First-principles data

Calculations on cubic NiAlGe (nickel aluminum germanide) in F-43m with r²SCAN yield a cell volume V of 174.7 Å³ and a number of formula units Z of 4.

Calculations on ThOPo in P4/nmm with r2SCAN+D3(BJ) yield a cell volume V (Z = 2) of 149.8 Å³.

With PBE+D3(BJ), we obtain for trigonal TiSnS4 (titanium tin sulfide) in P-3m1 a cell volume V (Z = 1) of 122.5 Å³.

Calculations on tetragonal Ti-Nb compound Ti2Nb in I4/mmm with r²SCAN yield a cell volume V of 106.4 Å³ and a number of atoms in the cell of 6.

With GGA-PBE, we obtain for cassiterite (stannic oxide) a cell volume V of 78.12 Å³ and a number of formula units Z of 2.

With GGA-PBE, we obtain for orthorhombic NdFe4Co2Ge6 (neodymium iron cobalt germanide) in Cmcm a cell volume V (52 atoms) of 740.5 Å³.

With HSE, we obtain for tetragonal MgY2ScN (magnesium yttrium scandium nitride) in P4/mmm a cell volume V of 107.6 Å³, a number of formula units Z of 1 and a volume per atom of 21.53 Å³.

With r²SCAN, we obtain for hexagonal Ni-Cu-In compound Ni3CuIn2 in P-6m2 a cell volume V (Z = 1) of 83.24 Å³ and a volume per atom of 13.87 Å³.

Calculations on monoclinic Sc2CoSiGe in C2/m with GGA-PBEsol yield a cell volume V of 320.0 Å³ and a number of formula units Z of 4.

Calculations on CuScSe2 in C2/m with r²SCAN yield a cell volume V (Z = 4) of 336.6 Å³ and a volume per atom of 21.04 Å³.

With r²SCAN, we obtain for cubic sodium magnesium hydride a cell volume V (5 atoms) of 56.05 Å³.

Calculations on Mg2Pd3In in R-3m with GGA-PBEsol yield a cell volume V (hexagonal axes) of 321.1 Å³, a number of atoms in the cell of 18 and a volume per atom of 17.84 Å³.